Calculated properties

formula & symmetry & functional & density of electronic states g(E) within roughly 0.2 eV on either side of the Fermi level [states/eV per atom] & ΔE (vs. Pm-3m phase) [meV/atom] \\
\hline
Ni$_3$Sn & P6$_3$/mmc, no. 194 & DFT (PBEsol) & 0.599 & 0.61 \\